Computed values

When a Sr contact on Si(111) is calculated with r2SCAN with HSE06 band edges, the E_c − E_F at the interface is 0.52 eV and the E_F − E_v at the interface is 0.60 eV.
We ran r2SCAN+rVV10 with HSE06 band edges on a CuAu(101) coating on corundum-type In₂O₃(0001) and found that its E_c − E_F at the interface is 0.08 eV.